Q: What does r²SCAN give for Zr6CO in P-31c?
A: The interband ε_2 at 3 eV is 12 and the interband ε_2 at 5 eV is 8.6.

Task: estimate the DD-r²SCANH result for GaYF6 in Fm-3m (biaxial ε_∥ = +2%, (001) plane).
Answer: calculated E_gap 12.83 eV

Q: What does r²SCAN + SOC give for electrons in the conduction band of delafossite CuSmO2?
A: The max. power factor/τ (T = 300 K) is 12 ×10¹⁰ W/(m K² s), the max. power factor/τ (T = 600 K) is 31 ×10¹⁰ W/(m K² s) and the max. power factor/τ (T = 900 K) is 57 ×10¹⁰ W/(m K² s).

Task: estimate the optB88-vdW result for CuCo2Hf4 in R-3m (uniaxial strain ∥ [0001]: +2.4%, transverse dimensions constant).
Answer: average DOS within approximately ±0.2 eV of the Fermi level 1.012 states/eV per atom